rhombohedral Mg₂Cd₂HgTe₅ [No. 160], at 3 GPa by r²SCAN → lowest optical phonon at the zone centre (negative if imaginary) 15.70 cm⁻¹